Within r2SCAN+rVV10, tetragonal BiOCl (P4/nmm) (at 600 K) is found to have a median speed (heat carriers along the best direction) of 1.8 km/s and a median lifetime (heat carriers along the best direction) of 3.0 ps.

Within r2SCAN+rVV10, 31B2O3·27.8Al2O3·41.3SiO2 glass (remark: a learned potential made the glass) is found to have a density of 2.286 g/cm³, a Young's modulus of 59.131 GPa, a mean coordination of the cations of 3.692, a mean bond length of 1.602 Å and a formation energy of -2.839 eV/atom.

Within r2SCAN+rVV10, PuSnBr5 (P21/m) is found to have an electron mass within layers of 9.5 m_e, an electron density of states mass of 9.1 m_e, an effective density of conduction states at 300 K of 6.9e+20 per cm³, a distance to the next conduction band of its spin of 0.00 eV, a distance to the conduction bottom of the other spin of 1.39 eV and a hole mass of 22 m_e.

Within r2SCAN+U+rVV10, K3Na3CoBr8 (R-3m) is found to have a formation energy of -1.62 eV per atom.

Within r2SCAN+U, Bi3Mn2O7 (P21) is found to have a Neel temperature of 70 K, a mean field temperature of 179 K, a Curie Weiss temperature of 63 K, a magnon bandwidth of 36 meV and a fastest magnon speed of 4.1 km/s.

Ba4CuAu3 (Pmm2) was studied in r²SCAN, where its calculated band gap with spin-orbit coupling equals 0.00 eV.

Within SG4, MgPbBeSnTe4 (P2/m) is found to have a volume of 26.7 Å³ per atom.

Within r2SCAN+rVV10, a NbSi2(0001)/hexagonal BN(0001) junction is found to have a shortest distance across of 2.97 Å and an interface dipole of 0.55 eV.

Within r²SCAN, Ca2Pd2Bi(100) surface (P4/mbm) (11.6 Å thin film) (remark: doubtful) is found to have a density of states within about 0.2 eV of the Fermi level of 0.373 states/eV per atom.

Y3IrPd2In3 (P-62m) was studied in r²SCAN, where its colour CIELAB (L*) equals 73, its colour CIELAB (a*) equals 3, its colour CIELAB (b*) equals -3 and its colour CIELAB (C*) equals 4.

Within r2SCAN with spin–orbit coupling, TlPt2S3 (P-3m1) (remark: The undoped crystal's own electrons and holes change the coefficient by 10 μV/K or more up to 10¹⁹ per cm³ at 900 K, and the second set's often at heavier doping and lower temperature too. Those values hang on the gap, and on giving electrons and holes the same relaxation time. r2SCAN usually makes a gap too narrow. HSE06 gives these bands a gap of 1.51 eV) is found to have a undoped Seebeck coefficient with scattering by density of states (600 K) of -114 μV/K and a undoped Seebeck coefficient with scattering by density of states (900 K) of -182 μV/K.

Within HSE06 with spin–orbit coupling, ordered GeTe0.875Se0.125 (R3m) is found to have a undoped conductivity over relaxation time (300 K) of 0.00011 ×10¹⁸ per Ω m s, a undoped conductivity over relaxation time (600 K) of 0.045 ×10¹⁸ per Ω m s and a undoped conductivity over relaxation time (900 K) of 0.47 ×10¹⁸ per Ω m s.

Sr2Rh4InBi3 (P-4m2) was studied in r²SCAN, where its states at the Fermi level per eV per atom of its element (Sr 4d) equals 0.47, its states at the Fermi level per eV per atom of its element (Rh 4d) equals 0.74, its states at the Fermi level per eV per atom of its element (In 5s) equals 0.063, its states at the Fermi level per eV per atom of its element (In 5p) equals 0.57, its states at the Fermi level per eV per atom of its element (Bi 6s) equals 0.040 and its states at the Fermi level per eV per atom of its element (Bi 6p) equals 0.48.

Ca2V2O7(001) surface (P-1) (top layer O, then O and CaO) was studied in r²SCAN, where its outer atoms move out from slab middle (O) equals 0.07 Å.

Within r2SCAN+U, Eu2FeH6 (Fm-3m) (remark: without LO-TO splitting) is found to have a highest zone-center phonon frequency of 1561 cm⁻¹.

Ba2Ir2Si2B (C2/m) was studied in r²SCAN, where its elastic constant (C11) equals 162 GPa, its elastic constant (C12) equals 38.1 GPa, its elastic constant (C13) equals 32.9 GPa, its elastic constant (C22) equals 149 GPa, its elastic constant (C23) equals 41.2 GPa and its elastic constant (C33) equals 87.5 GPa.